Simulation summary

We ran HSEsol on TiNb2B4 (space group Immm) and found that its cell volume (14 atoms) is 138.8 Å³.